First-principles data

When In2SnS (#166) is calculated with r2SCAN+SOC, the unit cell volume (hexagonal axes, Z = 3) is 303.1 Å³. When Hg2Cd2Se2TeS (#35) is calculated with MACE-MPA-0+D3(BJ) (machine-learned potential), the unit cell volume is 475.7 Å³ and the number of formula units Z is 2. When Sr5GeP2 (#14) is calculated with r2SCAN meta-GGA, the unit cell volume (32 atoms) is 1059 Å³ and the volume per atom is 33.10 Å³. When GeV3OS4 (#38) is calculated with r2SCAN+rVV10, the unit cell volume is 275.6 Å³, the number of atoms in the cell is 18 and the volume per atom is 15.31 Å³. When Ti3GaC (#63) is calculated with GGA-PBEsol, the unit cell volume is 275.0 Å³, the number of formula units Z is 4 and the volume per atom is 13.75 Å³. We ran r2SCAN meta-GGA on V5Al4 (I4/mmm) and found that its unit cell volume is 255.6 Å³ and its number of atoms in the cell is 18. We ran r2SCAN meta-GGA on Y10Ga3Bi3 (#189) and found that its unit cell volume is 445.6 Å³ and its number of atoms in the cell is 16. We ran PET-OMat-S+D3(BJ) (machine-learned potential) on Be3ZnS2Te2 (#160) and found that its unit cell volume (hexagonal axes) is 459.6 Å³ and its number of formula units Z is 3.